DFT-HSE06 predicts that GeI₂La₂ (space group P-3m1, No. 164) has a calculated band gap energy E_g of the free-standing monolayer of 0.74 eV.
DFT-HSE06 predicts that C₃H₅LiO₄ (space group P2₁/c, No. 14) has a calculated band gap energy E_g of the free-standing monolayer of 6.56 eV.
r2SCAN+rVV10 gives the Ba-Mg-Pd compound Ba₂MgPd (space group R3m, No. 160) a calculated band gap energy E_g of the free-standing monolayer of 0.00 eV.
DFT-HSE06 gives GeMnS₃ (space group P2₁/c, No. 14) a calculated band gap energy E_g of the free-standing monolayer of 2.94 eV.
DFT-HSE06 gives ClH₂HgN (space group Pmma, No. 51) a calculated band gap energy E_g of the free-standing monolayer of 3.62 eV.
DFT-HSE06 predicts that C₁₀H₁₁NO₈Zn (space group P2₁, No. 4) has a calculated band gap energy E_g of the free-standing monolayer of 3.52 eV.
r2SCAN+rVV10 gives As₂O₃ (space group P2₁, No. 4) (layer: kind 2 of 2) a calculated band gap energy E_g of the free-standing monolayer of 4.38 eV and a calculated lowest single-layer direct bandgap of 4.41 eV.
r2SCAN+rVV10 gives Br₂Se₂Zr (space group C2/m, No. 12) a calculated band gap energy E_g of the free-standing monolayer of 1.75 eV and a calculated lowest single-layer direct bandgap of 1.78 eV.